Simulation summary

| Crystal | Symmetry | Functional | Result |
|---|---|---|---|
| Mo2O3 | Pbcn | r2SCAN+U | volume of the unit cell 232.4 Å³; number of formula units Z 4; volume per atom 11.62 Å³ |
| Ga2In2PAs2Sb | Pmm2, #25 | revPBE+D3(BJ) | volume of the unit cell 208.6 Å³; number of atoms in the cell 8; volume per atom 26.07 Å³ |
| Ag2S3 (silver sulfide) | Fdd2, #43 | r2SCAN | volume of the unit cell (40 atoms) 944.0 Å³ |
| AlGaO3 | R3c | PBE | volume of the unit cell (hexagonal axes) 282.9 Å³; number of formula units Z 6 |
| Nb4B2GeSe | P-6m2, #187 | PBEsol | volume of the unit cell (Z = 1) 117.0 Å³; volume per atom 14.63 Å³ |
| CaMgF4 (calcium magnesium fluoride) | Cmc21, #36 | r2SCAN | volume of the unit cell 295.9 Å³; number of atoms in the cell 24 |
| MgCdZn4S6 (magnesium cadmium zinc sulfide) | P3m1, #156 | HSE06 | volume of the unit cell 254.2 Å³; number of formula units Z 1 |
| Bi2ZnF8 | C2/m | HSE06 | volume of the unit cell 326.5 Å³; number of atoms in the cell 22 |